Computed values

According to r2SCAN, BeCdSi2P4 (space group I-4) has a conduction-band Fröhlich electron–phonon coupling constant of 0.172, an electron polaron stabilization energy of 9.6 meV, an effective mass of the electron polaron of 0.37 m₀, a valence-band Fröhlich constant of 0.189, an Eb (hole polaron) of 11 meV and a polaron mass for holes of 0.44 m₀. At the r2SCAN+rVV10 with HSE06 band edges level, AlInAs2(100) [P-4m2] [zincblende (110)] covered by KI(110) [Fm-3m] shows a VBM of KI relative to AlInAs2 of -2.58 eV and a CBM of KI relative to AlInAs2 of 0.73 eV. At the r2SCAN+rVV10 shifted to the HSE06 gap level, Tl3Sr2PaTe6 (space group C2/m) shows a long-wavelength refractive index of 2.79, an electronic contribution to the dielectric constant of 7.78, a real part of the complex refractive index at 589 nm of 3.26, a static electronic birefringence of 0.136, a Δn at 589 nm of 0.215 and a photon energy hν at the 1 per micron onset of direct absorption of 2.18 eV. According to r2SCAN, KTl3F6 (space group I4/m) has a mh (∥ ab) of 3.2 m₀ and a hole effective mass along the c axis of 1.4 m₀.